DFT results

| formula | space group | theory | electron mass (at 13° from [1−1−1]) [m_e] | electron mass (at 6° from [101]) [m_e] | electron mass (at 16° from the normal to the ac plane) [m_e] |
|---|---|---|---|---|---|
| C10H9BrO5 | P-1 | r2SCAN+rVV10 | 1.4 | 3.8 | 14 |